Calculated properties

compound	symmetry	system	method	remark	calculated bandgap [eV]	experiment
monoclinic PbGa2Br8	C2/m, No. 12	-	DFT-HSE06	-	4.14	-
C10H5F3N4S	P-1	-	r²SCAN+rVV10	-	2.51	-
cubic ordered Ba0.5Ca0.5Ta0.5Nb0.5O3	F-43m, No. 216	uniaxially strained by +2% along [001]	DFT-HSE06	-	0.00	-
monoclinic Ba2SrTeO6	C2/m, No. 12	-	DFT-r2SCAN	-	4.25	-
L10 PdAu	P4/mmm, No. 123	-	DFT-r2SCAN	-	0.00	-
orthorhombic ordered Mg0.4Cd0.4Zn0.2Se	Imm2, No. 44	-	M06-SX	-	2.49	-
Sc6Ga2N	Fm-3m	(111) surface, 10.0 Å film	SOGGA	-	0.00	-
cubic Ru2CrGe	Fm-3m, No. 225	-	DFT-HSE06	-	0.35	-
tetragonal SnHg2ZnTe4	P-4m2, No. 115	-	DFT-r2SCAN	doubtful: the gap is so narrow that the bands may be crossed or inverted	0.11	-
triclinic LaCoN3	P-1, No. 2	-	DFT-HSE06	-	0.93	-
Hf2Zr2CN3	Pmm2	-	DFT-HSE06	-	0.00	-
monoclinic CsLiYCl5	C2/c, No. 15	-	DFT-HSE06	-	6.20	-
orthorhombic In2SnTeO8(010) slab	Cmmm, No. 65	10.5 Å thick film	DFT-HSE06	-	2.77	-
rhombohedral ZnHfO3	R-3, No. 148	-	MS2	-	4.11	-
orthorhombic MgCoSn	Pnma, No. 62	-	DFT-r2SCAN	-	0.00	-
monoclinic ordered CsGe0.5Si0.5	C2/c, No. 15	-	DFT-r2SCAN	-	1.70	-
Ti4As3	I-43d	-	DFT-r2SCAN	-	0.00	-
monoclinic Ra2BiTaO6	C2/m, No. 12	-	DFT-HSE06	-	3.79	-
cubic RaThO3	Pm-3m, No. 221	-	r²SCAN+rVV10	-	3.55	-
W2TiAl	P42/mmc	-	HISS	-	0.00	-
tetragonal CuInSiTe4	I-4, No. 82	-	r²SCAN+rVV10	-	1.06	-
cubic Cs2NaAlCl6	Fm-3m, No. 225	-	TPSSh	-	5.32	-
monoclinic LaAs5	P21/m, No. 11	-	DFT-HSE06	-	0.44	-
diamond (carbon)	-	[001], [110] shear strain component = +1.12%	evGW0@r²SCAN	-	5.75	unstrained C (diamond, Fd-3m): band gap 5.47 eV (300 K)
monoclinic CdGa2Te2Se2	C2, No. 5	-	DFT-PBEsol	doubtful: a reported test of magnetic order or of stability may not show what is said of it	1.03	-
Cd3ZnTe2Se2	Pm	P1 order with 58% unlike pairs	DFT-HSE06	-	1.44	-
monoclinic IrCuO3	C2/m, No. 12	-	DFT-HSE06	-	0.00	-
RuOsTe4	P212121	-	DFT-HSE06	-	1.16	-
tetragonal Cs2MgI2Cl2	I4/mmm, No. 139	uniaxially strained by -2.25% along [100]	DFT (LDA)	-	3.34	-
monoclinic ordered Rb1.5Na0.5PdAs	Pm, No. 6	-	DFT-HSE06	-	0.00	-
orthorhombic CaNbBi2O8(010) slab	Cmmm, No. 65	3.6 Å thick film	DFT-HSE06	-	0.00	-
monoclinic RbZnInBr4	P21/m, No. 11	-	DFT-HSE06	-	3.97	-